V(Si) in Ag2MgSiS4 (I-4) was studied in HSE06 hybrid DFT (remark: further charges may be stable), where its (2−/3−) CTL above the VBM equals 2.22 eV, its (2−/3−) CTL below the CBM equals 0.71 eV, its (3−/4−) CTL above the VBM equals 2.46 eV and its (3−/4−) CTL below the CBM equals 0.47 eV.
Within r2SCAN+rVV10 with HSE06 band edges, Cl on O's site in ScOCl (Pmmn) (remark: further charges may be stable) is found to have a (+/0) CTL above the VBM of 4.30 eV, a (+/0) CTL below the CBM of 1.70 eV, a (0/−) CTL above the VBM of 4.56 eV and a (0/−) CTL below the CBM of 1.44 eV.